{"compound": "V₃CN₂", "space_group": "Immm", "method": "PBEsol+DMFT", "coefficient of the T-linear term in the electronic heat capacity [mJ/(mol K²)]": 13.176}
{"compound": "Hf₅Si₃", "space_group": "P6₃/mcm", "method": "r2SCAN", "isobaric heat capacity at 300 K [J/(mol K)]": 187.2, "mass-specific heat capacity at 300 K [J/(g K)]": 0.192, "molar electronic heat capacity Ce [J/(mol K)]": 2.4}
{"compound": "PdAu₆Sn", "space_group": "I4/mmm", "method": "PBEsol+DMFT", "coefficient of the T-linear term in the electronic heat capacity [mJ/(mol K²)]": 4.952}
{"compound": "TmRhAl", "space_group": "Pnma", "method": "r2SCAN", "energy above the convex hull [meV atom⁻¹]": 0.0, "electronic DOS g(EF) [per eV per atom]": 0.49, "Sommerfeld constant without mass enhancement [mJ/(mol K²)]": 3.51, "mass per unit volume [g cm⁻³]": 9.01}
{"compound": "HfTeH2", "space_group": "R3m", "method": "PBEsol", "softest optical mode frequency at q = 0 (negative if unstable) [cm⁻¹]": 138.5, "linear CTE α_avg (300 K) [10⁻⁶/K]": 7.848, "linear thermal expansivity normal to the c-axis at 300 K [10⁻⁶/K]": 7.718, "linear thermal expansion coefficient parallel to the c axis at 300 K [10⁻⁶/K]": 8.109, "mode-averaged Grüneisen parameter at T = 300 K": 1.249, "CP(T = 300 K) [J/(mol K)]": 61.08}
{"compound": "Zr₆CoGa₂", "space_group": "P6̄2m", "method": "r2SCAN", "molar heat capacity at constant volume at 50 K [J/(mol K)]": 72.0, "molar heat capacity at constant volume at 100 K [J/(mol K)]": 157.5, "molar heat capacity at constant volume at 200 K [J/(mol K)]": 204.3, "molar heat capacity at constant volume at 298 K [J/(mol K)]": 215.1, "molar heat capacity at constant volume at 600 K [J/(mol K)]": 222.3, "molar heat capacity at constant volume at 1000 K [J/(mol K)]": 223.2}
{"compound": "Sc₆InAl₃", "space_group": "P2₁/m", "method": "r2SCAN", "energy above the convex hull [meV atom⁻¹]": 48, "crystal binding energy relative to isolated atoms [eV/atom]": 4.13, "electronic DOS g(EF) [per eV per atom]": 0.71, "Sommerfeld constant without mass enhancement [mJ/(mol K²)]": 16.8, "mass per unit volume [g cm⁻³]": 3.68}
{"compound": "Y₃Si", "space_group": "Pnma", "method": "r2SCAN", "energy above the convex hull [meV atom⁻¹]": 24, "crystal binding energy relative to isolated atoms [eV/atom]": 4.76, "electronic DOS g(EF) [per eV per atom]": 0.41, "Sommerfeld constant without mass enhancement [mJ/(mol K²)]": 3.84, "mass per unit volume [g cm⁻³]": 4.36}